First-principles data

crystal  space group  case  theory  remark  result
C13H10ClI2N  C2/c, monoclinic  -  r2SCAN+rVV10  -  field gradient Vzz (N) 3.13 ×10²¹ V/m²; field gradient's asymmetry (N) 0.96; quadrupole coupling size (N) 1.55 MHz; highest NQR line (N) 1.53 MHz; field gradient Vzz (I) 124 ×10²¹ V/m²; field gradient's asymmetry (I) 0.06
InSeCl7  P1  at 1 GPa  HSE06+D3  -  lattice constant a 6.385 Å; lattice constant b 8.247 Å; lattice constant c 9.842 Å; density 2.932 g/cm³; mean distance to the nearest neighbour 2.260 Å; shortest distance from In to its first shell of neighbours 2.315 Å
SrN2  I4/mmm  -  r2SCAN, quasi-harmonic to first order  -  mean linear thermal expansion at 300 K by r2SCAN 17.9 10⁻⁶/K; mean linear thermal expansion from 300 to 1000 K by r2SCAN 19.0 10⁻⁶/K; mean Grüneisen parameter at 300 K by r2SCAN 1.71; thermal pressure coefficient at 300 K by r2SCAN 3.69 MPa/K
Ba3OsO7  P4/mbm  -  r2SCAN shifted to the HSE06 gap  -  refractive index at 589 nm (across c) 2.56; refractive index at 589 nm (along c) 2.70
WTiC2  P-6, hexagonal  -  optB86b-vdW  -  volume 11.2 Å³ per atom
MnGa  Cmcm, orthorhombic  -  r2SCAN  without LO-TO splitting  highest zone-center phonon frequency 258 cm⁻¹
BaRh3Si2  P6/mmm  -  r2SCAN  -  colour CIELAB (L*) 80; colour CIELAB (a*) -4; colour CIELAB (b*) 9; colour CIELAB (C*) 10
Sc5Pt2Sb  I4/mcm, tetragonal  -  r2SCAN  -  mean Bader basin volume (Sc) 13.0 Å³; mean Bader basin volume (Pt) 31.2 Å³; mean Bader basin volume (Sb) 39.8 Å³
Ba2Sn3  Cmce, orthorhombic  -  r2SCAN  -  states at the Fermi level per eV per atom of its element (Ba 5d) 0.49; states at the Fermi level per eV per atom of its element (Sn 5s) 0.058; states at the Fermi level per eV per atom of its element (Sn 5p) 0.56
TaRu2Al5  I4/mmm, tetragonal  -  HSE06  -  density of states within about 0.2 eV of the Fermi level 0.480 states/eV per atom
Ta5Fe6Al  Immm, orthorhombic  -  r2SCAN  -  electrons per atom (filled shells, Ta 5d) 4.0; band centre from the Fermi level (filled shells, Ta 5d) -2.92 eV; electrons per atom (filled shells, Fe 3d) 6.9; band centre from the Fermi level (filled shells, Fe 3d) -2.19 eV; electrons per atom (filled shells, Al 3p) 2.6; band centre from the Fermi level (filled shells, Al 3p) -3.57 eV
MgZrPd2  Cmmm, orthorhombic  +4.5% biaxial strain parallel to (100), zero out-of-plane strain  LDA  -  density of states within about 0.2 eV of the Fermi level 0.691 states/eV per atom